monoclinic Sr₂Sb₂O₂Se₃ [C2/m, monoclinic] was studied in DFT (r2SCAN), where its field gradient Vzz (Sr) equals 3.67 ×10²¹ V/m², its field gradient's asymmetry (Sr) equals 0.94, its quadrupole coupling size (Sr) equals 27.1 MHz, its highest NQR line (Sr) equals 4.17 MHz, its field gradient Vzz (Sb) equals -22.3 ×10²¹ V/m² and its field gradient's asymmetry (Sb) equals 0.07.